1. chalcopyrite ZnGeP2 in I-42d: CHGNet 0.3.0 (machine-learned potential) volume of the unit cell (16 atoms) 328.3 Å³
2. CuPt in Pm-3m, no. 221: rSCAN unit cell volume 26.89 Å³, number of formula units Z 1
3. Ni6VHf in P-6m2, no. 187: GGA-PBEsol volume of the conventional unit cell (8 atoms) 92.80 Å³
4. CsNi2F6 in Fd-3m: r²SCAN conventional cell volume (Z = 8) 1035 Å³